Computed values

formula; theory; remark; result
BeSr on an Al2O3 substrate; r²SCAN; "a learned potential made the glass; this method failed a lab check: effective work function on HfO₂"; effective work function 3.217 eV
crystalline MoRu on an Al2O3 substrate; r²SCAN; "a learned potential made the glass; this method failed its lab check"; effective work function 4.368 eV
In3V on amorphous SiO2; r²SCAN; a learned potential made the glass; "effective work function 4.11 eV; work function of the parted electrode 4.13 eV; unrelaxed work of separation 0.066 J/m²"
crystalline AlMo on a ZrO2 substrate, with 4.5 O/nm² at the interface; r²SCAN; "a learned potential made the glass; this method failed its lab check"; effective work function 3.759 eV
Ti3Ir on a ZrO2 substrate; r²SCAN; "a learned potential made the glass; this method failed a lab check: effective work function on HfO₂"; effective work function 3.71 eV
crystalline Ti3Zn on amorphous ZrO2 with 2 O/nm² between them; r²SCAN; "a learned potential made the glass; this method failed its lab check"; effective work function 3.601 eV
Zn3Cd on a ZrO2 substrate; r²SCAN; "a learned potential made the glass; this method failed a lab check: effective work function on HfO₂"; effective work function 3.858 eV
largely disordered Mo3Y on a HfO2 substrate, with 7 O/nm² at the interface; r²SCAN; "a learned potential made the glass; this method failed its lab check"; effective work function 3.554 eV